Calculated properties

At the r2SCAN with HSE06 band edges level, the point defect Vac_O in ScAlTeO6 (P-31c) (remark: further charges may be stable) shows a unpaired electrons (charge +2) of 0.00, a unpaired electrons (charge +1) of 1 and a unpaired electrons (charge 0) of 0.00.

At the r²SCAN level, Y3Cu2 (Cmmm) (remark: metallic, and in good metals electrons carry most of the heat) shows a bulk over shear modulus of 2.83, a longitudinal sound speed of 4.01 km/s, a transverse sound speed of 1.96 km/s, a mean sound speed of 2.21 km/s, a Debye temperature of 227 K and a minimum lattice thermal conductivity of 0.53 W/(m K).

According to r²SCAN, Bi4Te3Se3 (R3m) has a r2SCAN gap without the coupling of 0.48 eV.

At the r²SCAN level, Na3AsO3S (R3c) shows a formation energy of -1.64 eV per atom.

At the r²SCAN level, In2ZrF11 (Ibam) shows a mean Bader basin volume (In) of 10.8 Å³, a mean Bader basin volume (Zr) of 9.4 Å³ and a mean Bader basin volume (F) of 14.0 Å³.

At the r2SCAN with spin–orbit coupling level, mobile electrons in CdAlAsSe (R3m) shows a highest power factor over relaxation time (300 K) of 1.4 ×10¹⁰ W/(m K² s), a highest power factor over relaxation time (600 K) of 3.8 ×10¹⁰ W/(m K² s) and a highest power factor over relaxation time (900 K) of 8.2 ×10¹⁰ W/(m K² s).

According to HSE06 with spin–orbit coupling, mobile electrons in Ag3TaSe2S2 (Cmm2) has a Seebeck coefficient at 900 K (doping 1e+18 per cm³) of -735 μV/K, a Seebeck coefficient at 900 K (doping 1e+19 per cm³) of -537 μV/K, a Seebeck coefficient at 900 K (doping 1e+20 per cm³) of -339 μV/K and a Seebeck coefficient at 900 K (doping 1e+21 per cm³) of -141 μV/K.

At the r2SCAN+U level, Sr6FeIr2O12 (C2/m) shows an elastic constant (C44) of 65.3 GPa, an elastic constant (C55) of 64.8 GPa, an elastic constant (C66) of 94.5 GPa, an elastic constant (C15) of -0.4 GPa, an elastic constant (C25) of -0.5 GPa and an elastic constant (C35) of 0.7 GPa.

According to r²SCAN, NiRh2S2 (Ibam) has a reflectance (450 nm) of 58 %, a reflectance (550 nm) of 63 %, a reflectance (633 nm) of 63 % and a reflectance (650 nm) of 63 %.

According to r2SCAN+rVV10 and r2SCAN, BaAg2SnTe3S (P1) has a mean electronic permittivity of 8.61.

At the AM05+U level, V8O19Br (Cm) shows a largest spin moment on one atom of 0.890 μB.

At the BEEF-vdW level, Y3Co7Ir2 (R-3m) (remark: doubtful: it includes the strain energy of another functional's geometry) shows a formation energy of -0.18 eV per atom.

At the r²SCAN level, La2InSn9 (P4/mmm) shows an electrons per atom (filled shells, In 5p) of 1.6, a band centre from the Fermi level (filled shells, In 5p) of -4.76 eV, an electrons per atom (filled shells, Sn 5s) of 1.6, a band centre from the Fermi level (filled shells, Sn 5s) of -6.86 eV, an electrons per atom (filled shells, Sn 5p) of 2.4 and a band centre from the Fermi level (filled shells, Sn 5p) of -2.89 eV.

According to r²SCAN, Sr4Ru2O9 (P321) has a mean Bader charge (Sr) of 1.63 e, a mean Bader charge (Ru) of 2.01 e and a mean Bader charge (O) of -1.17 e.

At the r2SCAN with HSE06 band edges level, the point defect Ba_i in Ba3HfF10 (Cmcm) (remark: further charges may be stable) shows a zero phonon line (hole capture at charge +1) of 6.58 eV, a relaxation energy (hole capture at charge +1) of 1.11 eV, a mean phonon energy (hole capture at charge +1) of 47 meV, a lower bound on the Huang Rhys factor (hole capture at charge +1) of 23.9, a classical barrier to nonradiative capture (hole capture at charge +1) of 6.71 eV and an emission peak if radiative (hole capture at charge +1) of 5.47 eV.

At the PET-OMat-S (machine-learned potential) level, Ag2BiAsO6 (C2) (+2.4% uniaxial deformation along [100], cell otherwise fixed) shows a lowest optical phonon at the zone centre (negative if imaginary) of 45.04 cm⁻¹.

According to HSE06, SrCaSe4 (P2/c) has a calculated smallest direct gap of 2.242 eV.

At the r²SCAN level, Hf2TiNi2Pd2As4 (Pm) shows an elastic constant (C11) of 191 GPa, an elastic constant (C12) of 105 GPa, an elastic constant (C13) of 99.3 GPa, an elastic constant (C22) of 216 GPa, an elastic constant (C23) of 116 GPa and an elastic constant (C33) of 252 GPa.

According to r²SCAN, LaCrAsO (P4/nmm) has an elastic constant (C11) of 127 GPa, an elastic constant (C12) of 54.7 GPa, an elastic constant (C13) of 64.0 GPa, an elastic constant (C33) of 93.2 GPa, an elastic constant (C44) of 43.9 GPa and an elastic constant (C66) of 54.0 GPa.

At the HSE06 with spin–orbit coupling level, holes in MgCdTe2 (Cm) shows a highest power factor over relaxation time (300 K) of 7.0 ×10¹⁰ W/(m K² s), a highest power factor over relaxation time (600 K) of 19 ×10¹⁰ W/(m K² s) and a highest power factor over relaxation time (900 K) of 32 ×10¹⁰ W/(m K² s).

According to r²SCAN, Nd2Cu2Cd (P4/mbm) has a resistivity times mean free path along worst axis of 14.1 ×10⁻¹⁶ Ω m².

At the r²SCAN level, Y5Ag2Ga2 (Cmce) shows a width of hyperbolic range of 0.00 eV and a mean interband ε2 from 800 to 2500 nm of 37.

At the r²SCAN level, TaRh2Zn (I4/mmm) shows a mean Bader basin volume (Ta) of 12.8 Å³, a mean Bader basin volume (Rh) of 17.2 Å³ and a mean Bader basin volume (Zn) of 11.2 Å³.

According to r²SCAN, Ca2Cu(PO4)2 (C2/m) has a highest phonon frequency of 1183 cm-1 and a highest longitudinal phonon frequency at gamma of 1172 cm-1.

According to r²SCAN, SrCoGe2 (Cmcm) has a log moment slope with log volume of 8.35 and a hydrostatic bulk modulus of 70.1 GPa.

According to PBEsol, GaPV2O8 (C2/m) has a volume of 10.9 Å³ per atom.

According to SOGGA, TiAl2 (I41/amd) (at 10 GPa) has a density of states within about 0.4 eV of the Fermi level of 0.418 states/eV per atom.

At the r2SCAN+rVV10 level, InSbSe3 (Cmc21) shows a volume of 29.0 Å³ per atom.

At the r2SCAN+rVV10 level, FePt(001) grown on SrTiO3(100) shows a shortest distance across of 1.93 Å and an interface dipole of -0.0502 eV.

At the r2SCAN with spin–orbit coupling level, Tl2PdSe2 (Pbam) (remark: The undoped crystal's own electrons and holes change the coefficient by 10 μV/K or more up to 10²⁰ per cm³ at 300 K, up to 10²⁰ at 600 K and up to 10²¹ at 900 K, and the second set's often at heavier doping and lower temperature too. Those values, of which some even have their sign reversed, hang on the overlap, and on giving electrons and holes the same relaxation time. r2SCAN can close a real gap. HSE06 gives these bands a gap of 0.11 eV) shows a undoped conductivity over relaxation time (a, 300 K) of 11 ×10¹⁸ per Ω m s, a undoped conductivity over relaxation time (a, 600 K) of 16 ×10¹⁸ per Ω m s, a undoped conductivity over relaxation time (a, 900 K) of 23 ×10¹⁸ per Ω m s, a undoped conductivity over relaxation time (b, 300 K) of 23 ×10¹⁸ per Ω m s, a undoped conductivity over relaxation time (b, 600 K) of 30 ×10¹⁸ per Ω m s and a undoped conductivity over relaxation time (b, 900 K) of 38 ×10¹⁸ per Ω m s.

According to r²SCAN, Sc3Pd4Al4 (Immm) has a field gradient Vzz (Al) of 1.13 ×10²¹ V/m², a field gradient's asymmetry (Al) of 0.31, a quadrupole coupling size (Al) of 4.01 MHz and a highest NQR line (Al) of 1.18 MHz.

At the r2SCAN with HSE06 band edges level, the point defect S_F in KBi4F13 (I-4) (8g site at (0.12, 0.77, 0.28)) (remark: further charges may be stable) shows a zero phonon line (electron capture at charge 0) of 3.96 eV, a relaxation energy (electron capture at charge 0) of 1.31 eV, a mean phonon energy (electron capture at charge 0) of 35 meV, a lower bound on the Huang Rhys factor (electron capture at charge 0) of 37.6 and an emission peak if radiative (electron capture at charge 0) of 2.65 eV.